{"compound": "MgCd2S3", "space_group": "Imm2", "method": "r2SCAN", "mean phonon frequency (Mg) [cm-1]": 258, "mean phonon frequency (Cd) [cm-1]": 99, "mean phonon frequency (S) [cm-1]": 245}
{"compound": "normal spinel ZnLi₂Cl₄", "method": "r2SCAN", "mean phonon frequency (Li) [cm-1]": 240, "mean phonon frequency (Zn) [cm-1]": 147, "mean phonon frequency (Cl) [cm-1]": 167}
{"compound": "Ti₂Mg₂CaO₇", "space_group": "Cmc2₁", "method": "r2SCAN", "mean phonon frequency (Ca) [cm-1]": 228, "mean phonon frequency (Mg) [cm-1]": 304, "mean phonon frequency (Ti) [cm-1]": 306, "mean phonon frequency (O) [cm-1]": 430}
{"compound": "EuOs2P2", "space_group": "I4/mmm", "method": "r2SCAN", "mean phonon frequency (Eu) [cm-1]": 83, "mean phonon frequency (Os) [cm-1]": 139, "mean phonon frequency (P) [cm-1]": 339}
{"compound": "Mo₂ZrO₈", "space_group": "C2/c", "method": "r2SCAN", "mean phonon frequency (Zr) [cm-1]": 216, "mean phonon frequency (Mo) [cm-1]": 287, "mean phonon frequency (O) [cm-1]": 456}
{"compound": "CrGaPdO₆", "space_group": "P4₂nm", "method": "r2SCAN", "mean phonon frequency (Pd) [cm-1]": 270, "mean phonon frequency (Ga) [cm-1]": 223, "mean phonon frequency (Cr) [cm-1]": 309, "mean phonon frequency (O) [cm-1]": 482}